{"compound": "BiF5", "space_group": "C2221", "method": "r²SCAN+D4", "magnetic moment [μB/formula unit]": 0.00}
{"compound": "CoMnTc2O6", "space_group": "R3, no. 146", "method": "r²SCAN+U", "magnetic moment [μB/formula unit]": 2.0}
{"compound": "CoCuAl2", "space_group": "P4/mmm", "method": "DFT (PBEsol)", "magnetic moment [μB/formula unit]": 0.33}
{"compound": "MgS2O7", "space_group": "Cmcm", "method": "DFT (r2SCAN)", "magnetic moment [μB/formula unit]": 0.00}
{"compound": "MgFeBr4", "space_group": "R-3m", "method": "r²SCAN+U", "remark": "the magnetic order is undecided", "magnetic moment [μB/formula unit]": 4.00}
{"compound": "Sr2PbTiO6", "space_group": "I4/m", "method": "r²SCANh", "magnetic moment [μB/formula unit]": 0.00}
{"compound": "MnCo3", "space_group": "P4/mmm, no. 123", "method": "rVV10+SOC", "magnetic moment [μB/formula unit]": 7.37}
{"compound": "MnFeNi6", "space_group": "P4/mmm", "method": "DFT (PBE)", "magnetic moment [μB/formula unit]": 9.86}